Simulation summary

## orthorhombic VKCl3 (space group Pnma)
r2SCAN+U+rVV10 results
unit cell volume: 487.6 Å³
number of atoms in the cell: 20
volume per atom: 24.38 Å³

## CdV2O6 (space group Cm)
r2SCAN+rVV10 results
unit cell volume: 212.9 Å³
number of formula units Z: 2
volume per atom: 11.83 Å³

## orthorhombic CSi3 (space group Cmcm)
PET-OMAD-S (machine-learned potential) results
unit cell volume: 236.2 Å³
number of atoms in the cell: 16

## triclinic HgCdMg2Te2Se2 (space group P1)
PET-OMAD-S (machine-learned potential) results
unit cell volume (8 atoms): 243.2 Å³

## Ag2HgSn (space group F-43m)
revTPSS results
unit cell volume (Z = 4): 322.2 Å³

## rhombohedral Ni4SrO5 (space group R-3m)
r2SCAN meta-GGA results
unit cell volume (hexagonal axes, Z = 3): 307.5 Å³

## NaCdPS4 (space group I-4)
SevenNet-0 (machine-learned potential) results
unit cell volume (14 atoms): 383.4 Å³

## trigonal TiSrP2O8 (space group P-3m1)
r2SCAN meta-GGA results
unit cell volume: 156.6 Å³
number of formula units Z: 1
volume per atom: 13.05 Å³

## trigonal Zn2CaSb2 (space group P-3m1)
DFT (PBEsol) results
unit cell volume: 124.1 Å³
number of atoms in the cell: 5
volume per atom: 24.82 Å³

## hexagonal UAg2F6 (space group P-62m)
HSE06 hybrid DFT results
unit cell volume (9 atoms): 128.3 Å³

## orthorhombic lead metastannate (space group Amm2)
DFT (PBE) results
unit cell volume: 143.7 Å³
number of formula units Z: 2

## tetragonal Ti2SiAsTe2 (space group P-4m2)
r2SCAN+rVV10 results
unit cell volume: 126.1 Å³
number of atoms in the cell: 6

## tetragonal Pt3BBi (space group P4mm)
DFT (PBE) results
unit cell volume (Z = 1): 82.80 Å³
volume per atom: 16.56 Å³

## orthorhombic Ti2TaZrSi4 (space group Cmmm)
optB88-vdW results
unit cell volume: 259.3 Å³
number of formula units Z: 2

## full-Heusler Co2FeGe
DFT (PBEsol) results
unit cell volume: 180.6 Å³
number of formula units Z: 4

## magnesium metasilicate post-perovskite
r2SCAN meta-GGA results
unit cell volume (Z = 4): 162.1 Å³

## orthorhombic SnGeSi2O8 (space group Imm2)
DFT (PBEsol) results
unit cell volume (24 atoms): 223.8 Å³

## cubic Sr3SbO (space group Pm-3m)
r2SCAN+rVV10 results
unit cell volume (Z = 1): 130.8 Å³

## orthorhombic WSnO5 (space group Pmma)
rev-vdW-DF2 results
unit cell volume (14 atoms): 207.8 Å³
volume per atom: 14.84 Å³

## KAsO3 (space group P212121)
HSE06+D3 results
unit cell volume (20 atoms): 339.0 Å³

## Li2TaVO6 (space group R-3)
DFT (PBEsol) results
unit cell volume (hexagonal axes): 293.1 Å³
number of atoms in the cell: 30
volume per atom: 9.770 Å³

## Nb2MoGeSi5 (space group Cm)
DFT (PBEsol) results
unit cell volume: 257.8 Å³
number of formula units Z: 2

## monoclinic MoW2Ta (space group C2/m)
r2SCAN meta-GGA results
unit cell volume (8 atoms): 130.0 Å³
volume per atom: 16.25 Å³

## MoCrSb4 (space group P2)
PET-OMat-S (machine-learned potential) results
unit cell volume: 140.1 Å³
number of formula units Z: 1
volume per atom: 23.35 Å³